Calculations on Y5TaN6 (yttrium tantalum nitride) (space group #12) with r²SCAN yield an EFG V_zz (Ta) of 2.43 ×10²¹ V/m², a quadrupole asymmetry parameter for tantalum of 0.33, a Ta NQCC (absolute value) of 186 MHz and a highest Ta NQR frequency of 39.5 MHz.
With r²SCAN, we obtain for Sr2CaMg3Sn4 (space group P-4m2) an EFG V_zz (Sr) of 2.05 ×10²¹ V/m², a quadrupole asymmetry parameter for strontium of 0.71, a Sr NQCC (absolute value) of 15.1 MHz, a highest Sr NQR frequency of 2.41 MHz, an EFG V_zz (Ca) of -0.89 ×10²¹ V/m² and a quadrupole asymmetry parameter for calcium of 0.00.